Computed values

Within r²SCAN, GaIn₃O₆ (space group R-3, No. 148) is found to have an isochoric heat capacity (50 K) of 26 J/(mol K), an isochoric heat capacity (100 K) of 78 J/(mol K), an isochoric heat capacity (200 K) of 156 J/(mol K), an isochoric heat capacity (298 K) of 196 J/(mol K), an isochoric heat capacity (600 K) of 233 J/(mol K) and an isochoric heat capacity (1000 K) of 243 J/(mol K).